Calculated properties

r2SCAN meta-GGA gives tetragonal ordered Ba$_{3}$In$_{0.5}$Ga$_{0.5}$ [I4/mmm, No. 139] a unit cell volume (16 atoms) of 824.5 Å³.